Computed values

At the DFT-LDA level, Sc2AlB3N6 [P3m1] shows a cell volume V of 123.1 Å³ and a number of formula units Z of 1.
According to r2SCAN+rVV10, tetragonal Cu16Cd8ZrSn7Te32 [I-42m, tetragonal] has a unit-cell volume of 3816 Å³ and a number of atoms in the cell of 128.
According to PET-OMAD-S (machine-learned potential), Y5Se4S [I4/mmm] has a cell volume V (20 atoms) of 449.3 Å³.
At the DFT (r2SCAN) level, monoclinic LaMg3Ru [P21/m, monoclinic] shows a volume of the unit cell of 233.5 Å³ and a number of atoms in the cell of 10.
At the DFT (PBEsol) level, tetragonal Zr4AuIn3 [P4/mmm, tetragonal] shows a unit cell volume of 165.3 Å³ and a number of formula units Z of 1.
According to DFT (PBEsol), orthorhombic In2Al [Fddd, orthorhombic] has a conventional cell volume (48 atoms) of 1103 Å³ and a volume per atom of 22.98 Å³.
At the DFT (PBEsol) level, orthorhombic YAu [Cmcm, orthorhombic] shows a volume of the conventional unit cell of 184.5 Å³, a number of formula units Z of 4 and a volume per atom of 23.06 Å³.
At the DFT (PBE) level, orthorhombic AlBNP [Pmm2, orthorhombic] shows a cell volume of 45.23 Å³ and a number of atoms in the cell of 4.
At the r2SCAN+rVV10 level, monoclinic Ag3Co3Se5S [Cm, monoclinic] shows a unit-cell volume of 462.1 Å³ and a number of formula units Z of 2.
At the PET-OMat-S (machine-learned potential) level, cubic MgF2 [Fd-3m, cubic] shows a cell volume V of 656.5 Å³ and a number of formula units Z of 8.
At the PET-OMat-S+D3(BJ) (machine-learned potential) level, trigonal O [P3221, trigonal] shows a cell volume of 119.8 Å³ and a number of atoms in the cell of 9.
At the DFT (r2SCAN) level, TcAlSi [I4mm] shows a conventional cell volume of 80.10 Å³ and a number of atoms in the cell of 6.
At the DFT (r2SCAN) level, Ta4NbP5 [P-6m2] shows a unit cell volume (10 atoms) of 158.4 Å³.
According to DFT (PBE), hexagonal NiSe [P63mc, hexagonal] has a volume of the unit cell of 75.94 Å³ and a number of formula units Z of 2.
At the DFT (PBEsol) level, tetragonal Sc4PdIn3 [P4/mmm, tetragonal] shows a unit-cell volume (8 atoms) of 165.0 Å³.
According to DFT (r2SCAN), orthorhombic Lu2TeS2 [Immm, orthorhombic] has a volume of the conventional unit cell of 281.7 Å³ and a number of formula units Z of 2.
According to DFT (r2SCAN), cubic Y2Pt3Ge3 [Im-3m, cubic] has a unit cell volume of 633.0 Å³ and a number of formula units Z of 4.
At the DFT (PBEsol) level, hexagonal BaTlSe6I [P-6m2, hexagonal] shows a unit cell volume of 301.0 Å³ and a number of formula units Z of 1.
At the DFT (PBE) level, Ti2CN [P4/mmm] shows a cell volume V of 39.40 Å³, a number of formula units Z of 1 and a volume per atom of 9.849 Å³.
According to DFT (PBEsol), tetragonal PdCuAsO [P4/nmm, tetragonal] has a unit-cell volume (8 atoms) of 130.0 Å³.
At the r2SCAN+rVV10 level, monoclinic K2SrBr2Cl2 [C2/m, monoclinic] shows a unit cell volume (Z = 2) of 439.0 Å³ and a volume per atom of 31.36 Å³.
At the PET-MAD-S 1.6+D3(BJ) (machine-learned potential) level, Janus SnSSe shows a volume of the unit cell (3 atoms) of 73.18 Å³.
At the DFT (r2SCAN) level, KAg2SbSe3S [Cm] (remark: doubtful: it relaxed to a cell whose proportions differ from the given one's by over 8%) shows a cell volume (Z = 2) of 449.6 Å³ and a volume per atom of 28.10 Å³.
At the DFT (r2SCAN) level, monoclinic Sc3PTe2 [C2/c, monoclinic] shows a unit-cell volume (24 atoms) of 556.1 Å³ and a volume per atom of 23.17 Å³.
At the DFT (PBEsol) level, BP [P63/mmc] shows a unit cell volume of 40.44 Å³ and a number of atoms in the cell of 4.
According to DFT (r2SCAN), Co2Ni5Ir [Immm] has a unit cell volume (16 atoms) of 179.2 Å³ and a volume per atom of 11.20 Å³.
According to DFT (r2SCAN), rhombohedral Lu6IO12 [R-3, rhombohedral] has a cell volume V (hexagonal axes, 57 atoms) of 743.3 Å³.
According to DFT (r2SCAN), tetragonal Lu8Fe2InGa5 [I4/mmm, tetragonal] has a cell volume V of 650.0 Å³, a number of atoms in the cell of 32 and a volume per atom of 20.31 Å³.
According to DFT (PBEsol), tetragonal Rb2NiBr5 [I4mm, tetragonal] has a cell volume V (16 atoms) of 520.9 Å³.
According to r2SCAN+U, orthorhombic WO(PO4) [Pna21, orthorhombic] has a conventional cell volume (Z = 4) of 392.3 Å³.
At the DFT (r2SCAN) level, rhombohedral WRu3Si4 [R3, rhombohedral] shows a volume of the conventional unit cell (hexagonal axes) of 320.0 Å³ and a number of atoms in the cell of 24.
At the DFT (r2SCAN) level, rhombohedral Ta2Cr3Fe [R-3m, rhombohedral] shows a volume of the conventional unit cell (hexagonal axes) of 244.0 Å³ and a number of atoms in the cell of 18.